Computed values

## CsScSe2 [C2/c], substitutional As impurity at the Se site (As_{Se})
the study of a defect (r2SCAN, against HSE06's band edges) results
ΔH_f of the defect at E_F = E_VBM + E_g/2 in its most favorable growth limit: 1.48 eV

## Ag3Sn2Ge3P6 [I-43m], Ni interstitial (Ni_{i})
the study of a defect (r2SCAN, against HSE06's band edges) results
ΔH_f of the defect at E_F = E_VBM + E_g/2 in its most favorable growth limit: 1.13 eV
energy to form the interstitial from its elemental reservoir at a mid-gap Fermi level: 0.19 eV

## ordered Hf0.25Zr0.75O2 [I-42m], Ag interstitial (Ag_{i})
the study of a defect (r2SCAN, against HSE06's band edges) results
ΔH_f of the defect at E_F = E_VBM + E_g/2 in its most favorable growth limit: 4.94 eV
silver interstitial defect formation energy relative to the pure element, with the Fermi level at midgap: 4.94 eV

## MoSeCl [P-1], H interstitial (H_{i})
the study of a defect (r2SCAN+rVV10, against HSE06's band edges) results
ΔH_f of the defect at E_F = E_VBM + E_g/2 in its most favorable growth limit: 2.18 eV

## Ge3N4 [P31c], Cu on Ge's site
the study of a defect (r2SCAN, against HSE06's band edges) results
ΔH_f of the defect at E_F = E_VBM + E_g/2 in its most favorable growth limit: 4.31 eV

## SrMgPI [P3m1], Rb on Sr's site
the study of a defect (r2SCAN, against HSE06's band edges, with one trapped carrier's self-interaction removed) results
ΔH_f of the defect at E_F = E_VBM + E_g/2 in its most favorable growth limit: 1.32 eV

## Ta3O7I [Cmcm], substitutional Zr impurity at the Ta site (Zr_{Ta})
the study of a defect (r2SCAN+rVV10, against HSE06's band edges) results
ΔH_f of the defect at E_F = E_VBM + E_g/2 in its most favorable growth limit: 0.81 eV

## ordered In0.5Al0.5P [P-4m2], Ni interstitial (Ni_{i})
the study of a defect (r2SCAN, against HSE06's band edges) results
ΔH_f of the defect at E_F = E_VBM + E_g/2 in its most favorable growth limit: 1.53 eV
energy to form the interstitial from its elemental reservoir at a mid-gap Fermi level: 1.06 eV

## Bi2(SeO3)2(SeO4) [C2/c], substitutional As impurity at the O site (As_{O})
the study of a defect (r2SCAN, against HSE06's band edges) results
ΔH_f of the defect at E_F = E_VBM + E_g/2 in its most favorable growth limit: 5.17 eV

## K3BiO [P1], H interstitial (H_{i})
the study of a defect (r2SCAN, against HSE06's band edges) results
ΔH_f of the defect at E_F = E_VBM + E_g/2 in its most favorable growth limit: 0.98 eV

## In2SnS [I-42d], Ar interstitial (Ar_{i})
the study of a defect (r2SCAN+rVV10, against HSE06's band edges) results
ΔH_f of the defect at E_F = E_VBM + E_g/2 in its most favorable growth limit: 1.61 eV
energy to form the interstitial from its elemental reservoir at a mid-gap Fermi level: 1.61 eV

## Zr5Ti7O24 [Pc], interstitial Cu
the study of a defect (r2SCAN, against HSE06's band edges) results
ΔH_f of the defect at E_F = E_VBM + E_g/2 in its most favorable growth limit: 1.24 eV
copper interstitial defect formation energy relative to the pure element, with the Fermi level at midgap: 1.24 eV

## Cu2CdGeSeS3 [Cm], Al interstitial (Al_{i})
the study of a defect (r2SCAN, against HSE06's band edges) results
ΔH_f of the defect at E_F = E_VBM + E_g/2 in its most favorable growth limit: 3.78 eV
energy to form the interstitial from its elemental reservoir at a mid-gap Fermi level: 1.46 eV

## Ga2SiSe [I-42d], interstitial P
the study of a defect (r2SCAN, against HSE06's band edges) results
ΔH_f of the defect at E_F = E_VBM + E_g/2 in its most favorable growth limit: 3.61 eV
energy to form the interstitial from its elemental reservoir at a mid-gap Fermi level: 2.56 eV

## Bi2O2(SO4) [C2/c], interstitial Ni
the study of a defect (r2SCAN, against HSE06's band edges) results
ΔH_f of the defect at E_F = E_VBM + E_g/2 in its most favorable growth limit: 2.27 eV
energy to form the interstitial from its elemental reservoir at a mid-gap Fermi level: 1.96 eV

## SnTa2O6 [C2/c], substitutional N impurity at the O site (N_{O})
the study of a defect (r2SCAN, against HSE06's band edges, with one trapped carrier's self-interaction removed) results
ΔH_f of the defect at E_F = E_VBM + E_g/2 in its most favorable growth limit: 1.46 eV